DFT results

Task: estimate the RPBE result for MgZnO2 (P3m1).
Answer: cell volume 50.62 Å³ and number of formula units Z 1

Q: What does r2SCAN+rVV10 give for BaPdCl4 (#140)?
A: The conventional cell volume (24 atoms) is 664.1 Å³.

Q: What does GGA-PBEsol give for InNbC2 (#186)?
A: The cell volume V is 121.9 Å³, the number of formula units Z is 2 and the volume per atom is 15.24 Å³.

Task: estimate the PET-OMat-S (machine-learned potential) result for Hf2Zr2TaNb3Sn4 (C2).
Answer: volume of the unit cell 510.9 Å³ and number of formula units Z 2

Q: What does HISS give for Lu2MnCo2 (#71) (remark: doubtful)?
A: The conventional cell volume is 207.4 Å³ and the number of formula units Z is 2.

Task: estimate the r2SCAN+D3(BJ) result for Hf3S5Te (#156).
Answer: volume of the conventional unit cell (Z = 1) 211.2 Å³

Q: What does PET-OMAD-S (machine-learned potential) give for CdHg2S3 (#8)?
A: The unit cell volume (24 atoms) is 602.8 Å³ and the volume per atom is 25.12 Å³.

Task: estimate the r²SCAN result for YSc3Hf2N6 (#12).
Answer: unit cell volume 286.6 Å³, number of formula units Z 2 and volume per atom 11.94 Å³

Q: What does r²SCAN give for TaNbAu (#129)?
A: The unit-cell volume is 106.2 Å³ and the number of atoms in the cell is 6.

Task: estimate the GGA-PBEsol result for InAl2N3 (#119).
Answer: unit cell volume (12 atoms) 143.7 Å³

Q: What does r²SCAN give for NiAl2 (#225)?
A: The conventional cell volume is 179.3 Å³ and the number of atoms in the cell is 12.

Q: What does r2SCAN+rVV10 give for In2VTe4 (#164)?
A: The cell volume V (7 atoms) is 231.6 Å³.